First-principles data

When ZrTe in P-6m2 (element: Te) is calculated with r2SCAN+rVV10, harmonic, the root-mean-square displacement of Te along one axis at 298 K by r2SCAN is 0.067 Å.